Calculated properties

Task: estimate the r²SCAN result for Zr₂PS₂ [R3̄m].
Answer: rigidity modulus 24 GPa and elastic modulus (E) 58 GPa

Q: What does r2SCAN with HSE06 band edges give for a Siᵢ center in Cu₂SiS₃ [Cmc2₁]?
A: The FWHM at 300 K of the luminescence from hole capture by a centre of charge -1 is 0.28 eV.

Q: What does the bands' velocities (r2SCAN, with PBEsol's spin-orbit correction) give for Y5Ag2Bi [I4/mcm]?
A: The r2SCAN plasma frequency is 2.03 eV.

Task: estimate the PBEsol+DMFT result for VSn4S4Se6 [P3m1].
Answer: calculated VBM–CBM gap 0.00 eV

Task: estimate the r²SCAN result for SrMn₂NAs [Cmcm] (keeping the CaMn₂NAs lattice).
Answer: maximum site-projected spin moment 3.297 μB

Q: What does r²SCAN give for Zr₂PdPtAl₂ [P6̄m2]?
A: The rigidity modulus is 48.3 GPa, the elastic modulus (E) is 130 GPa, the Poisson's ratio (μ) is 0.35, the crystal density is 8.66 g/cm^3, the inverse volume compressibility is 136 GPa and the elastic anisotropy index Aᵁ is 0.87.

Task: estimate the PBE0 result for Rh substituting for Cu in SrCu2O2 [I41/amd] (1 in 12) (remark: doubtful).
Answer: calculated widest gap in the density of states around E_F 1.856 eV, calculated HOMO-LUMO gap 1.856 eV, net spin magnetisation per cell 2 μB and maximum site-projected spin moment 1.102 μB
Experiment gives undoped SrCu2O2 (tetragonal, I41/amd) a band gap of 3.3 eV (direct).

Q: What does r²SCAN give for CuMnIn₄S₈ [R3m] (at a temperature of 300 K)?
A: The frequency at 50% cumulative lattice thermal conductivity for 100 nm grains is 47 cm⁻¹ and the frequency at 90% cumulative lattice thermal conductivity for 100 nm grains is 121 cm⁻¹.